Calculated properties

Formula & Symmetry & Method & Remark & Result \\
\hline
Rh-Pb compound RhPb$_2$ & I4/mcm & PBE & - & cell volume 274.0 Å³; number of formula units Z 4 \\
potassium manganese zinc oxide (K$_2$Mn$_4$Zn$_2$O$_7$) & P4$_2$/mnm & PBE+U & - & cell volume (30 atoms) 437.1 Å³; volume per atom 14.57 Å³ \\
InGa3Te2Se2 & P3m1 & PBE+D4 & - & cell volume 225.8 Å³; number of formula units Z 1 \\
V-Co-Zn compound VCo$_3$Zn$_2$ & P4/mmm & HSEsol & - & cell volume (6 atoms) 66.55 Å³ \\
beryllium boride (BeB$_7$) & Cm & r2SCAN+rVV10 & - & cell volume 234.2 Å³; number of atoms in the cell 32 \\
Fe2CoNi2Ir7 & Cmm2 & PET-OMat-S (machine-learned potential) & - & cell volume 634.2 Å³; number of formula units Z 4 \\
praseodymium manganese oxide (Pr$_2$Mn$_2$O$_7$) & Fd-3m & r2SCAN+U & - & cell volume (88 atoms) 1072 Å³ \\
C$_{10}$H$_{16}$O$_5$ & P1 & PET-OMAD-S+D3(BJ) (machine-learned potential) & doubtful: the cell isn't fully relaxed & cell volume 251.2 Å³; number of formula units Z 1 \\
titanium zirconium oxide (TiZr$_2$O$_6$) & Immm & MACE-MPA-0 (machine-learned potential) & - & cell volume 194.1 Å³; number of atoms in the cell 18 \\
W-Pt-Cu compound W$_4$Pt$_5$Cu & P4/mmm & MACE-MPA-0 (machine-learned potential) & - & cell volume (10 atoms) 152.6 Å³ \\
gallium aluminum arsenide (GaAl$_2$As$_3$) & Imm2 & PET-MAD-S 1.6 (machine-learned potential) & - & cell volume (Z = 2) 274.7 Å³ \\
barium indium oxide (Ba$_4$In$_6$O$_{13}$) & Iba2 & r2SCAN+rVV10 & - & cell volume (92 atoms) 1436 Å³; volume per atom 15.61 Å³ \\
Zn2SnSiN4 & I-4 & r2SCAN+rVV10 & - & cell volume (16 atoms) 186.9 Å³ \\
MgSb2O6 & P-31m & r2SCAN & - & cell volume 105.1 Å³; number of formula units Z 1 \\
Mn3Ru & Pm-3m & PET-OMat-S (machine-learned potential) & - & cell volume (4 atoms) 48.95 Å³ \\
InGa3AlP5 & R3m & r2SCAN & - & cell volume (hexagonal axes) 641.0 Å³; number of formula units Z 3 \\
ytterbium ruthenium boride (YbRu$_3$B$_2$) & P6/mmm & PET-OMat-S (machine-learned potential) & - & cell volume (6 atoms) 78.39 Å³ \\
europium(II) sulfate & R3m & r2SCAN+rVV10 & - & cell volume (hexagonal axes, Z = 3) 237.4 Å³ \\
lanthanum molybdenum nitride (LaMoN$_3$) & C2/c & r2SCAN & - & cell volume 652.8 Å³; number of formula units Z 8 \\
magnesium zinc mercury telluride (MgZnHgTe$_3$) & Imm2 & PET-MAD-S 1.6 (machine-learned potential) & - & cell volume (Z = 2) 389.3 Å³ \\
LuHI & R-3m & rVV10 & - & cell volume (hexagonal axes, Z = 6) 397.0 Å³; volume per atom 22.05 Å³ \\
hafnium carbide (Hf$_3$C$_2$) & P4/mbm & r2SCAN & - & cell volume (Z = 2) 135.9 Å³; volume per atom 13.59 Å³ \\
calcium cobalt bismuth oxide (Ca$_2$CoBiO$_6$) & C2/m & r2SCAN & - & cell volume (Z = 2) 238.3 Å³ \\
InAlO3 & R3m & PBEsol & - & cell volume (hexagonal axes, Z = 3) 163.9 Å³ \\